CSe2 (No. 205) was studied in r2SCAN+rVV10, where its cell volume equals 206.5 Å³, its number of formula units Z equals 4 and its volume per atom equals 17.21 Å³. ZrTaN (No. 129) was studied in PBEsol, where its cell volume V equals 86.81 Å³ and its number of atoms in the cell equals 6. Within MACE-MPA-0+D3(BJ) (machine-learned potential), Au2NaKS2 (No. 38) is found to have a unit cell volume of 296.2 Å³, a number of formula units Z of 2 and a volume per atom of 24.68 Å³. Within r2SCAN, Co2Fe19Ta19Zr2Sr8Sb21S8 (No. 156) is found to have a volume of the conventional unit cell of 1530 Å³ and a number of atoms in the cell of 79. Within PBEsol, InSbO3 (No. 160) is found to have a conventional cell volume (hexagonal axes, 15 atoms) of 235.5 Å³ and a volume per atom of 15.70 Å³. AlMn2CrB4 (No. 47) was studied in PBEsol, where its volume of the conventional unit cell (8 atoms) equals 66.15 Å³ and its volume per atom equals 8.268 Å³. MnB (Pm-3m) was studied in PBE, where its cell volume equals 16.14 Å³ and its number of formula units Z equals 1. MgZn2Cd2O5 (Cm) was studied in PBEsol, where its unit cell volume equals 266.3 Å³ and its number of formula units Z equals 2.